Task: estimate the r2SCAN+rVV10 result for AlMnSiPS₃ in P3m1.
Answer: net magnetic moment per magnetic atom with unconstrained spin directions 0.00 μB